DFT results

We ran HSE06+D3 on K3NaH4 (space group Pm-3m) and found that its calculated E$_{gap}$ is 3.18 eV. We ran HSE06@PBE on InAl$_5$Sb$_6$ (space group P3m1) and found that its calculated E$_{gap}$ is 1.19 eV. When matlockite-type BaIF is calculated with G0W0 with spin-orbit coupling, the calculated E$_{gap}$ is 6.02 eV. We ran an optimally tuned hybrid with spin-orbit coupling on LuAlO3 (space group Pnma) and found that its calculated E$_{gap}$ is 8.89 eV. When KGaH2 (space group Cmcm) is calculated with DFT-r2SCAN, the calculated E$_{gap}$ is 1.45 eV. When ordered YSb$_{0.25}$P$_{0.75}$ (space group Pm$\bar{3}$m) is calculated with r²SCAN+rVV10, the calculated E$_{gap}$ is 0.00 eV. We ran DFT-r2SCAN on Nb$_2$ReTc (space group Fm$\bar{3}$m) and found that its calculated E$_{gap}$ is 0.00 eV. When U$_6$Co$_9$B$_4$ (space group P6/mmm) is calculated with DFT-r2SCAN, the calculated E$_{gap}$ is 0.00 eV. We ran G0W0 with spin-orbit coupling on Rb2AuBrF8 (space group Immm) and found that its calculated E$_{gap}$ is 6.26 eV. We ran GW (G0W0 from LDA) on BeZn$_2$S$_2$Se (space group P3m1) ((0001) in-plane biaxial strain of +3%) and found that its calculated E$_{gap}$ is 2.85 eV. When SnSi4C5 (space group R3m) (+1.6% uniaxial strain along [0001]) is calculated with DFT-PBEsol, the calculated E$_{gap}$ is 0.61 eV. When rhombohedral BaTiO$_3$ (+3% strain applied along the [0001] axis) is calculated with GW (G0W0 from PBE), the calculated E$_{gap}$ is 4.09 eV. In experiments on BaTiO3 (P4mm), the band gap is 3.3 eV (n-type). When Cs$_2$OsO$_5$ (space group P6$_3$/mmc) (ISPIN = 1) is calculated with DFT-PBE, the calculated E$_{gap}$ is 1.99 eV. We ran DFT-HSE06 on ordered Ga$_{0.4}$Al$_{0.6}$As (space group R3m) and found that its calculated E$_{gap}$ is 1.90 eV. We ran LAK on ZrN (space group P$\bar{6}$m2) and found that its calculated E$_{gap}$ is 0.00 eV. Measurements on ZrN (phase not stated) find a band gap of 0 eV (metallic, no gap). We ran mBJ on α-quartz SiO2 (space group P3121) (+3.6% uniaxial strain along [0001], other dimensions held) and found that its calculated E$_{gap}$ is 8.35 eV. As measured, unstrained SiO2 (quartz, P3121) has a band gap of 9.0 eV (approximate). We ran HSE06@PBE on cubic BaF$_2$ (space group Fm$\bar{3}$m) (at 6 GPa) and found that its calculated E$_{gap}$ is 9.26 eV. Measurements on BaF2 (Fm-3m) at ambient pressure find a band gap of 10.5 eV. We ran DD-r²SCANH with spin-orbit coupling on AlRhO3 (space group R-3) and found that its calculated E$_{gap}$ is 3.73 eV. When Ca$_2$Zr$_3$O$_8$ (space group Pm) is calculated with an optimally tuned hybrid with spin-orbit coupling, the calculated E$_{gap}$ is 5.99 eV. When CsRbSnF$_6$ (space group P3m1) (constrained to the CsRbTiF$_6$ lattice) is calculated with PBE0, the calculated E$_{gap}$ is 8.59 eV. When alpha-AlF$_3$ ((0001) in-plane biaxial strain of +3%) is calculated with GW (G0W0 from PBE), the calculated E$_{gap}$ is 12.28 eV. When unstrained AlF3 (R-3c) is measured, the band gap is 11.0 eV (approximate value). When K2NiF4-type K$_2$MgF$_4$ is calculated with DFT-r2SCAN, the calculated E$_{gap}$ is 7.52 eV. We ran DFT-HSE06 on Ba3ZnS4 (space group I-43m) and found that its calculated E$_{gap}$ is 3.22 eV. We ran DFT-HSE06 on NaSr$_2$IO$_6$ (space group R$\bar{3}$) and found that its calculated E$_{gap}$ is 4.80 eV. We ran DFT-r2SCAN on a sheet of HfTiSe2Te2 (on the lattice of HfZrSe2Te2) and found that its calculated E$_{gap}$ is 0.00 eV. When SrO (space group Cm) is calculated with DFT-HSE06, the calculated E$_{gap}$ is 2.07 eV. Experimentally, SrO (Fm-3m) has a band gap of 5.8 eV. When Ba6N2BiSb (space group P-6m2) is calculated with HSE03, the calculated E$_{gap}$ is 1.19 eV. When U$_{10}$Si$_9$ (space group C2/m) is calculated with DFT-r2SCAN, the calculated E$_{gap}$ is 0.00 eV. When LaScF$_6$ (space group Fm$\bar{3}$m) is calculated with DFT-HSE06, the calculated E$_{gap}$ is 9.30 eV. When Fe$_2$TeO$_5$ (space group P2$_1$) is calculated with r²SCAN+rVV10, the calculated E$_{gap}$ is 1.09 eV. We ran DFT-r2SCAN on RaAg2Tl (space group Pmma) and found that its calculated E$_{gap}$ is 0.00 eV. We ran DFT-r2SCAN on CuHgSe$_2$ (space group P$\bar{4}$m2) and found that its calculated E$_{gap}$ is 0.00 eV.